* RbHgTaBr$_{6}$ (P$\bar{3}$1c): r²SCAN+rVV10 calculated E$_{g}$ 1.04 eV
* Sr$_{3}$ZnON$_{2}$ (P4/mmm): DFT-HSE06 calculated E$_{g}$ 1.85 eV